## Hf(0001) on bixbyite-type Sc₂O₃(110)
r2SCAN+rVV10 results
interfacial spacing d: 1.18 Å

## In(101) on orthorhombic perovskite-type LaGaO₃(120)
r2SCAN+rVV10 results
interfacial spacing d: 2.06 Å

## Cr(110) on ZrO₂(110) (polar orthorhombic hafnia type)
r2SCAN+rVV10 results
interfacial spacing d: 1.40 Å

## Pd(001) on GeO₂(110) (rutile type)
r2SCAN+rVV10 results
interfacial spacing d: 1.59 Å

## Au(111) on Bi2O3(010) (bismite structure)
r2SCAN+rVV10 results
interfacial spacing d: 2.37 Å

## MoSe₂ monolayer in contact with TaN(100)
r2SCAN+rVV10 results
height of the monolayer above the substrate surface: 2.79 Å
work function Φ of the contact: 3.14 eV
sheet-induced vacuum level shift: 1.17 eV

## CuPd(110) on BaO-ended BaSnO3(001) (cubic perovskite structure)
r2SCAN+rVV10 results
interfacial spacing d: 2.42 Å

## CuAu(101) on X1 oxyorthosilicate-type La₂SiO₅(1̄01)
r2SCAN+rVV10 results
interfacial spacing d: 2.06 Å

## W(110) on ZrO2-terminated cubic perovskite-type BaZrO₃(001)
r2SCAN+rVV10 results
interfacial spacing d: 1.76 Å

## Cu(111) on orthorhombic perovskite-type SrSnO₃(001)
r2SCAN+rVV10 results
interfacial spacing d: 1.32 Å

## Cu(111) on B-type pentoxide-type Ta₂O₅(111)
r2SCAN+rVV10 results
interfacial spacing d: 1.67 Å

## Pd(001) on rutile-type SnO₂(100)
r2SCAN+rVV10 results
interfacial spacing d: 1.63 Å

## In(101) on delafossite-type PtCoO₂(011̄2)
r2SCAN+rVV10 results
interfacial spacing d: 1.79 Å

## TiN(001) on B-terminated aluminium diboride-type YB₂(0001)
r2SCAN+rVV10 results
interfacial spacing d: 2.21 Å

## Mo(110) on HfO₂(210) (polar orthorhombic hafnia type)
r2SCAN+rVV10 results
interfacial spacing d: 1.50 Å

## Tl(0001) on ZrO₂(101) (tetragonal zirconia type)
r2SCAN+rVV10 results
interfacial spacing d: 2.60 Å

## Au(001) on SiO2(001) (α-cristobalite structure)
r2SCAN+rVV10 results
interfacial spacing d: 1.09 Å

## Fe(110) on HfO₂(210) (polar orthorhombic hafnia type)
r2SCAN+rVV10 results
interfacial spacing d: 1.54 Å

## Ir(001) on Al2O3(100) (β-gallia structure)
r2SCAN+rVV10 results
interfacial spacing d: 2.37 Å

## Ta(110) on orthorhombic perovskite-type YAlO₃(100)
r2SCAN+rVV10 results
interfacial spacing d: 1.89 Å

## Ni(111) on SiO₂(001) (α-cristobalite type)
r2SCAN+rVV10 results
interfacial spacing d: 1.45 Å

## Rh(111) on orthorhombic perovskite-type LaScO₃(100)
r2SCAN+rVV10 results
interfacial spacing d: 1.75 Å

## Sb(0001) on rock salt-type BaO(001)
r2SCAN+rVV10 results
interfacial spacing d: 2.44 Å

## NiAl(110) on rhombohedral trifluoride-type AlF₃(112̄0)
r2SCAN+rVV10 results
interfacial spacing d: 2.02 Å

## Ir(111) on rutile-type ZnF₂(110)
r2SCAN+rVV10 results
interfacial spacing d: 2.16 Å

## Pt(111) on β-YF3-type YF₃(001)
r2SCAN+rVV10 results
interfacial spacing d: 2.29 Å

## Ca(111) on orthorhombic perovskite-type LaScO₃(100)
r2SCAN+rVV10 results
interfacial spacing d: 1.66 Å

## RuAl(110) on HfO₂(210) (polar orthorhombic hafnia type)
r2SCAN+rVV10 results
interfacial spacing d: 1.76 Å

## Al(111) on trigonal boria-type B₂O₃(011̄1)
r2SCAN+rVV10 results
interfacial spacing d: 2.90 Å